DFT results

Within DFT (r2SCAN), BiAu$_{2}$Sr$_{2}$ (space group Cmmm) is found to have a volume of the conventional unit cell of 284.9 Å³ and a number of formula units Z of 2.